PBEsol run on Ir3Pb4 (#166) finished: unit-cell volume (hexagonal axes) = 465.6 Å³, number of formula units Z = 3
PBEsol run on W3Mo2 (#12) finished: unit-cell volume = 155.5 Å³, number of formula units Z = 2
PBEsol run on ZrAl2Ge (#139) finished: conventional cell volume (Z = 2) = 136.5 Å³, volume per atom = 17.06 Å³
PET-OMAD-S (machine-learned potential) run on HfZrMo4O16 (C2/m) finished: cell volume V = 723.8 Å³, number of formula units Z = 2
GFN1-xTB (tight binding) run on zinc-blende GaAs (F-43m) finished: conventional cell volume = 192.6 Å³, number of atoms in the cell = 8
PBEsol run on Nb2FeZn3 (#166) finished: conventional cell volume (hexagonal axes, Z = 3) = 252.7 Å³
r2SCAN run on EuIr2 (#194) finished: conventional cell volume (Z = 4) = 220.3 Å³
r2SCAN+rVV10 run on Cd4ZnSe2Te3 (#44) finished: conventional cell volume = 614.3 Å³, number of atoms in the cell = 20
r2SCAN+U run on spinel CoFe2O4 (Fd-3m) finished: unit cell volume = 604.2 Å³, number of atoms in the cell = 56, volume per atom = 10.79 Å³
r2SCAN run on Na2AgI4 (P-1) finished: conventional cell volume = 485.1 Å³, number of atoms in the cell = 14
PBEsol run on Sc2HfC2 (#71) finished: volume of the unit cell = 149.3 Å³, number of atoms in the cell = 10, volume per atom = 14.93 Å³
PW91 run on La2MnGa6 (#225) finished: cell volume (36 atoms) = 744.0 Å³, volume per atom = 20.67 Å³
r2SCAN+D3(BJ)-ATM run on Ac2SiBr2 (P-3m1) finished: unit-cell volume (5 atoms) = 182.9 Å³
r2SCAN run on Sc2MgIr2Sb2 (#115) finished: unit cell volume = 133.3 Å³, number of formula units Z = 1
r2SCAN run on Si2O(BO3)2 (#5) finished: cell volume V (Z = 2) = 281.2 Å³, volume per atom = 12.78 Å³
HSE06 run on AcAlN2 (#14) finished: volume of the unit cell (16 atoms) = 248.6 Å³, volume per atom = 15.54 Å³
optB86b-vdW run on Ca3MgPAsI2 (#6) finished: cell volume V (Z = 1) = 230.3 Å³
PBEsol run on BaSrPdAg (#216) finished: unit cell volume (16 atoms) = 446.9 Å³, volume per atom = 27.93 Å³
r2SCAN+rVV10 run on K4Pu3HfTe8 (#166) finished: unit cell volume (hexagonal axes, Z = 3) = 1701 Å³
r2SCAN run on L21 Co2FeSi finished: volume of the unit cell (Z = 4) = 175.6 Å³, volume per atom = 10.98 Å³
r2SCAN run on Ba2CuReO6 (#225) finished: unit cell volume (40 atoms) = 545.2 Å³
r2SCAN run on GdCu8Mg3AlSi3Te4Se12 (#6) finished: volume of the unit cell (Z = 1) = 754.6 Å³
r2SCAN run on Li2ZrN2 (P-3m1) finished: volume of the unit cell (5 atoms) = 50.55 Å³
PBEsol run on TiO2 (titania) (#62) finished: unit cell volume = 198.4 Å³, number of formula units Z = 4